Computed values

formula  symmetry  case  method  electronic heat capacity coefficient γ [mJ/(mol K²)]
orthorhombic NiRuW2  Pmm2, #25  -  PBEsol+DMFT  9.584
orthorhombic CuOS2Sr2  Immm, #71  -  PBEsol+DMFT  2.802
tetragonal HfMn2Ta  P4/mmm, #123  -  PBEsol+DMFT  11.560
orthorhombic Si3Ti2V  Amm2, #38  -  PBEsol+DMFT  12.144
layered LiMoO2  R-3m, #166  (10-10) surface plane, 4.0 Å film  PBEsol+DMFT  3.684
rhombohedral FeLaSi2  R-3m, #166  (11-20) surface plane, 5.9 Å film  PBEsol+DMFT  17.948
Al4NiSc2Si2  -  film, in (001) orientation,, about 9 Å thick (on the ordered crystal's own axes), with Lu for the outermost Sc  PBEsol+DMFT  9.729
trigonal CoCu2Ni3  P3m1, #156  -1.2% uniaxial strain along [11-20]  PBEsol+DMFT  55.248